DFT results

DFT-r2SCAN run on orthorhombic Al5ZnLa6 (space group Cmmm) finished: D(E_F) = 0.57 per eV per atom
DFT-r2SCAN run on monoclinic Ga2Pd2Mg (space group C2/c) finished: D(E_F) = 0.24 per eV per atom
DFT-r2SCAN run on orthorhombic Zn4Au3Cu4 (space group Immm) finished: D(E_F) = 0.25 per eV per atom
DFT-r2SCAN run on tetragonal SnAg2LaSi (space group I4mm) finished: D(E_F) = 0.24 per eV per atom
DFT-r2SCAN run on tetragonal IrRu2Nb (space group P4/mmm) finished: D(E_F) = 0.93 per eV per atom
DFT-r2SCAN run on orthorhombic Ti3B4 (space group Immm) finished: D(E_F) = 0.30 per eV per atom
DFT-r2SCAN run on orthorhombic WTmC2 (space group Pnma) finished: D(E_F) = 0.28 per eV per atom
DFT-r2SCAN run on orthorhombic Rh2PdMgO6 (space group Cmmm) finished: D(E_F) = 0.40 per eV per atom
DFT-r2SCAN run on MgAg6Zn2 (space group C2/c) finished: D(E_F) = 0.26 per eV per atom
DFT-r2SCAN run on triclinic Al2Ni13 (space group P-1) finished: D(E_F) = 0.99 per eV per atom
DFT-r2SCAN run on tetragonal GaZn4Cu4 (space group I4/mmm) finished: D(E_F) = 0.23 per eV per atom
r2SCAN+rVV10 run on orthorhombic SnInAg2Se4 (space group Pmn2_1) finished: D(E_F) = 0.20 per eV per atom
DFT-r2SCAN run on monoclinic YBC (space group C2/m) finished: D(E_F) = 0.21 per eV per atom
DFT-r2SCAN run on CuCo3Sn2S8 (space group Imm2) finished: D(E_F) = 0.12 per eV per atom
DFT-r2SCAN run on Ag6GeO4(SeO4) (space group I41/amd) finished: D(E_F) = 0.030 per eV per atom
DFT-r2SCAN run on monoclinic Al3Ta2Hf4C3 (space group C2/c) finished: D(E_F) = 0.28 per eV per atom
DFT-r2SCAN run on cubic FeSc3Ca (space group Pm-3m) finished: D(E_F) = 0.74 per eV per atom
DFT-r2SCAN run on tetragonal Al3Pt4PdLa2 (space group P-4m2) finished: D(E_F) = 0.40 per eV per atom
DFT-r2SCAN run on orthorhombic Au3Sb2 (space group Ibam) finished: D(E_F) = 0.41 per eV per atom
DFT-r2SCAN run on CrHf3S6 (space group R-3) finished: D(E_F) = 0.26 per eV per atom
DFT-r2SCAN run on Ca3PdZn (space group P21/m) finished: D(E_F) = 0.64 per eV per atom
DFT-r2SCAN run on hexagonal Zr3Hf5Sc (space group P6_3/mcm) finished: D(E_F) = 0.55 per eV per atom
DFT-r2SCAN run on orthorhombic Pt3Pd4Rh (space group Pmm2) finished: D(E_F) = 1.29 per eV per atom
DFT-r2SCAN run on LaPt3Ga5 (space group Pnma) finished: D(E_F) = 0.34 per eV per atom
DFT-r2SCAN run on orthorhombic IrCoMg (space group Imma) finished: D(E_F) = 0.48 per eV per atom
DFT-r2SCAN run on monoclinic Sc4SiPSe2 (space group P2/m) finished: D(E_F) = 0.26 per eV per atom
DFT-r2SCAN run on monoclinic Zn2Ba6P (space group P2_1/c) finished: D(E_F) = 0.69 per eV per atom
DFT-r2SCAN run on orthorhombic Al4AgRhY2 (space group Amm2) finished: D(E_F) = 0.41 per eV per atom
DFT-r2SCAN run on tetragonal WTa4GeB2 (space group I4/mcm) finished: D(E_F) = 0.22 per eV per atom
DFT-r2SCAN run on tetragonal SnZn3Au4Ba2 (space group P-4m2) finished: D(E_F) = 0.37 per eV per atom
DFT-r2SCAN run on monoclinic VTaLa2N5 (space group P2_1) finished: D(E_F) = 0.088 per eV per atom
DFT-r2SCAN run on WAs2 (space group C2/m) finished: D(E_F) = 0.35 per eV per atom